First-principles data

At the MACE-MPA-0 (machine-learned potential) level, ScInZn2Rh2O8 in C2/m shows a unit cell volume (28 atoms) of 338.0 Å³. According to r2SCAN, Er2Rh3Ge in R-3m has a unit cell volume (hexagonal axes, Z = 3) of 310.9 Å³ and a volume per atom of 17.27 Å³. According to SevenNet-0 (machine-learned potential), Zr2N in I41/amd has a unit cell volume of 201.3 Å³ and a number of atoms in the cell of 12. According to r2SCANh, MgHfGe3O9 in R-3 has a unit cell volume (hexagonal axes) of 842.5 Å³ and a number of formula units Z of 6. At the MACE-MPA-0 (machine-learned potential) level, β-quartz GeO2 in P6222 shows a unit cell volume of 150.9 Å³ and a number of atoms in the cell of 9. At the PBE+D3(BJ) level, ordered W0.5Mo0.5S0.5Se1.5 in P3m1 shows a unit cell volume (6 atoms) of 114.7 Å³. According to r2SCAN, La4O4TeSe in P4/mmm has a unit cell volume of 215.8 Å³ and a number of formula units Z of 1. According to PET-OMat-S+D3(BJ) (machine-learned potential), Zn2STe in P3m1 has a unit cell volume of 94.94 Å³ and a number of formula units Z of 1.